According to r2SCAN, harmonic, Ba4Ge3O10 (C2/c) has a ratio of the lowest phonon gap's upper edge to its lower (1 if there is no gap) by r2SCAN of 1.05, a zero-point energy by r2SCAN of 58.6 meV per atom and a vibrational entropy at 298 K by r2SCAN of 439 J/(mol K).